Calculated properties

formula & symmetry & functional & result \\
\hline
CaPN & P2$_{1}$/m & HSE & volume 17 Å³/atom \\
Hf$_{4}$FeP & P4/mcc & r²SCAN & mean Bader charge (Hf) 0.81 e; mean Bader charge (Fe) -1.59 e; mean Bader charge (P) -1.65 e \\